First-principles data

[r²SCAN] SrTiB2O6 in No. 148: highest polar longitudinal frequency = 1400 cm-1